r2SCAN predicts that Mg2 S1 Se3 Zn2 (Fmm2, No. 42) (3/3 superlattice) has a hole mass (harmonic mean over directions) of 0.633 m_e.
PBEsol gives Al4 C1 O4 (Cmc21, No. 36) (under uniaxial strain of +0.5% in the [001] direction) (remark: doubtful) a hole mass (harmonic mean over directions) of 6.781 m_e.
r2SCAN predicts that Mg1 O4 Rb2 Si1 (I-42m, No. 121) (remark: doubtful) has a hole mass (harmonic mean over directions) of 7.079 m_e.
r²SCAN+SOC predicts that ordered Ba0.8Ca0.2Te (I4/mmm, No. 139) has a hole mass (harmonic mean over directions) of 0.390 m_e.
r2SCAN gives C4 Ca3 Mg1 N8 (R-3m, No. 166) a hole mass (harmonic mean over directions) of 0.921 m_e, a shear modulus (Hill average) of 21.89 GPa, a Young's modulus (Hill average) of 60.23 GPa, an elastic constant C11 of 114.6 GPa and an elastic constant C12 of 39.67 GPa.
As measured, unstrained SnSe (orthorhombic, distorted NaCl, Pnma) has a hole mass of 0.15 m_e. mBJ predicts that β-SnSe (uniaxially strained by +2% along [001], zero transverse strain) has a hole mass (harmonic mean over directions) of 0.135 m_e.
PBEsol+D3(BJ) predicts that F1 H4 Na5 (R-3m, No. 166) has a hole mass (harmonic mean over directions) of 2.115 m_e.
rVV10 gives Be3 O2 S1 (Cmc21, No. 36) (remark: doubtful) a hole mass (harmonic mean over directions) of 1.678 m_e.
PBEsol gives Cd1 Pb2 S3 (Immm, No. 71) a hole mass (harmonic mean over directions) of 0.240 m_e, a shear modulus (Hill average) of 27.63 GPa, a Young's modulus (Hill average) of 72.66 GPa, a Poisson's ratio (Hill average) of 0.315 and a longitudinal speed of sound in a polycrystal of 3.750 km/s.
AK13 gives Ag1 Cu1 In2 S3 Se1 (P1, No. 1) a hole mass (harmonic mean over directions) of 0.624 m_e.
rev-vdW-DF2 gives rosiaite-type CaSb2O6 ((0001) plane strained biaxially by -1.5%) a hole mass (harmonic mean over directions) of 3.328 m_e, an energy relative to the unstrained cell of 6.034 meV/atom and a mean in-plane stress, positive in tension of -4.631 GPa.
TPSS gives Li1 O2 Y1 (P4/nmm, No. 129) (lattice parameters set to LiBiO2 values) (remark: doubtful) a hole mass (harmonic mean over directions) of 3.042 m_e.
PBEsol predicts that B1 Cs1 N2 Na2 (I4/mmm, No. 139) has a hole mass (harmonic mean over directions) of 2.828 m_e, a shear modulus (Hill average) of 21.12 GPa, a Young's modulus (Hill average) of 54.60 GPa, an elastic constant C11 of 74.89 GPa and an elastic constant C12 of 30.52 GPa.
rVV10 gives C2H6Zn (P21/c) (remark: doubtful) a hole mass (harmonic mean over directions) of 2.075 m_e.
WC gives Na2H2S (C2/c) (remark: doubtful) a hole mass (harmonic mean over directions) of 2.808 m_e.
r²SCAN+rVV10 gives Bi2 Pb2 Po2 S3 (P-3m1, No. 164) a hole mass (harmonic mean over directions) of 0.135 m_e.
rev-vdW-DF2 predicts that Hf1 Pt1 S4 (P1, No. 1) (at p = 1.5 GPa) has a hole mass (harmonic mean over directions) of 0.963 m_e.
r2SCAN predicts that Ba1 Fe1 O6 Te1 (P312, No. 149) has a hole mass (harmonic mean over directions) of 3.947 m_e, a shear modulus (Hill average) of 45.83 GPa, a Young's modulus (Hill average) of 120.0 GPa, an elastic constant C11 of 221.6 GPa, an elastic constant C12 of 99.91 GPa and an elastic constant C13 of 56.70 GPa.
r²SCAN+D4+SOC gives Hg1 Se1 Te3 Zn3 (Amm2, No. 38) a hole mass (harmonic mean over directions) of 0.130 m_e.
PBEsol+D3(BJ) predicts that Cs2 I6 K1 La1 (R3, No. 146) (remark: doubtful) has a hole mass (harmonic mean over directions) of 2.430 m_e.
r2SCAN gives Ca1 Cl6 Li2 Pb1 (R3, No. 146) (remark: doubtful) a hole mass (harmonic mean over directions) of 2.691 m_e.
rVV10 gives C6H6In2F2S4 (P-1, No. 2) (at p = 1 GPa) (remark: doubtful) a hole mass (harmonic mean over directions) of 4.247 m_e.
GLLB-SC gives Cl2 O1 (I41/amd, No. 141) (at p = 0.5 GPa) (remark: doubtful) a hole mass (harmonic mean over directions) of 4.307 m_e.
r2SCAN predicts that Ni1 O6 Sr1 Te1 (P312, No. 149) has a hole mass (harmonic mean over directions) of 3.265 m_e, a shear modulus (Hill average) of 54.64 GPa, a Young's modulus (Hill average) of 141.0 GPa, an elastic constant C11 of 239.6 GPa and an elastic constant C12 of 98.76 GPa.